Computed values

PET-OMAD-S+D3(BJ) (machine-learned potential) run on KAg2InCl6 (R-3) (remark: without LO-TO splitting) finished: top zone-centre optical mode = 269 cm-1